{"formula": "In in contact with AlGaN₂ (101̄0)", "xc": "r²SCAN with HSE06 band edges", "remark": "this method failed its lab check", "electron barrier [eV]": 1.76, "hole barrier [eV]": 2.42}